DFT results

Calculations on K2ZnH4 (Pnma) with r2SCAN yield a cell volume of 453.6 Å³ and a number of atoms in the cell of 28. With r2SCAN+U, we obtain for YNi2PaO6 (P21/c) a cell volume of 253.2 Å³, a number of formula units Z of 2 and a volume per atom of 12.66 Å³. Calculations on MnFeO3 (C2/m) with r2SCAN yield a cell volume (Z = 4) of 221.6 Å³ and a volume per atom of 11.08 Å³. With PET-OMAD-S (machine-learned potential), we obtain for TiPdPt (P63/mmc) a cell volume (6 atoms) of 90.27 Å³. Calculations on In17RhSe27 (P1) with r2SCAN+rVV10 yield a cell volume (45 atoms) of 1175 Å³. With r2SCAN+rVV10, we obtain for SnI2 (Pnma) a cell volume (12 atoms) of 478.3 Å³. Calculations on Zr6SnSi2 (I4/mcm) with r2SCAN yield a cell volume (36 atoms) of 739.4 Å³. Calculations on Nb8Te3 (R-3m) with r2SCAN+rVV10 yield a cell volume (hexagonal axes) of 651.6 Å³, a number of formula units Z of 3 and a volume per atom of 19.74 Å³.